DFT results

compound & symmetry & system & theory & remark & result \\
\hline
monoclinic Ba3Sn2P4 & P21/c & - & r2SCAN+rVV10 shifted to the HSE06 gap & - & zero-frequency electronic refractive index 3.00; optical dielectric constant 8.99; refractive index at 589 nm 3.79; birefringence in the long-wavelength limit 0.145; birefringence at 589 nm 0.342; photon energy at which the direct absorption coefficient reaches 1 μm⁻¹ 1.72 eV \\
ZnScGaO4 & R3m & - & r²SCAN & signs depend on the cell's orientation & second-harmonic generation coefficient d22 -1.09 pm/V; second-harmonic generation coefficient d33 -1.07 pm/V; second-harmonic generation coefficient d31 -0.15 pm/V \\
ScPt on 3C-SiC(001) & - & - & r²SCAN & - & interfacial energy per unit area (γ_int) 1.24 J m⁻² \\
double perovskite La2ZnPtO6 & - & conduction-band electrons & HSE06 + SOC & - & max. power factor/τ (T = 300 K) 13 ×10¹⁰ W/(m K² s); max. power factor/τ (T = 600 K) 33 ×10¹⁰ W/(m K² s); max. power factor/τ (T = 900 K) 49 ×10¹⁰ W/(m K² s) \\
rhombohedral InGa3TiSb5 & R3m & - & PET-OMat-S (machine-learned potential) & without LO-TO splitting & highest phonon wavenumber at q = 0 (without LO–TO splitting) 233 cm-1 \\
orthorhombic CaTi2O5 & Pbam & conduction-band electrons & r2SCAN + SOC & - & max. power factor/τ (T = 300 K) 16 ×10¹⁰ W/(m K² s); max. power factor/τ (T = 600 K) 24 ×10¹⁰ W/(m K² s); max. power factor/τ (T = 900 K) 27 ×10¹⁰ W/(m K² s) \\
anatase TiO2 & I41/amd & interstitial Si & DD-RSH-CAM & - & zero-phonon line for hole capture in charge state +3 4.10 eV; Franck–Condon shift for hole capture at charge +3 1.29 eV; ⟨ħω⟩ (h⁺ capture, initial q = +3) 92 meV; lower bound on the Huang–Rhys factor S for hole capture in charge state +3 14.0; Eem (radiative h⁺ capture, initial charge +3) 2.81 eV \\
tetragonal YAgSe2 & P-421m & - & TASK & - & hole conductivity effective mass (directional harmonic mean) 0.548 mₑ \\
monoclinic hafnium(IV) nitride & C2/m & - & r²SCAN & - & max. polar LO freq. 762 cm-1 \\
tetragonal ordered MgTe0.25Se0.5S0.25 & P-4m2 & - & HSE06 & - & net spin moment 0.00 μB per atom \\
tetragonal Zr5BN4 & I4/m & (001) facet & r²SCAN & - & γ_surf 1.61 J m⁻² \\
cubic ordered Cs0.5Na0.5TaO3 & Fm-3m & - & AM05 & - & computed band-gap energy 2.10 eV \\
orthorhombic Ba5Ga6O14 & Cmc21 & - & r2SCAN + SOC & - & electronic band gap at the r2SCAN+SOC level 3.51 eV \\
trigonal GaSiAsSe & P3m1 & - & r2SCAN+rVV10 & - & EFG Vzz (Ga) -8.82 ×10²¹ V/m²; asymmetry parameter of the electric field gradient at Ga 0.00; Ga quadrupolar coupling magnitude 36.5 MHz; frequency of the uppermost Ga NQR line 18.2 MHz; EFG Vzz (Si) -2.14 ×10²¹ V/m²; asymmetry parameter of the electric field gradient at Si 0.00 \\
tetragonal niobium arsenide & I41md & lattice fixed to that of NbP & PBEsol & - & arithmetic mean of the Voigt and Reuss shear moduli 112.6 GPa; Young's modulus E in the Hill approximation 296.2 GPa; stiffness matrix element C11 409.5 GPa; stiffness matrix element C12 248.0 GPa; stiffness matrix element C13 204.5 GPa; stiffness matrix element C33 316.5 GPa \\
CsBrF2 & R-3m & +1.5% biaxial strain in the (0001) plane & PBEsol & - & min. optical phonon freq. at Γ (imag. as negative) 55.98 cm-1; mean electronic dielectric constant ε∞ 2.719; orientationally averaged refractive index in the long-wavelength limit 1.649; signed birefringence (nε − nω) 0.232 \\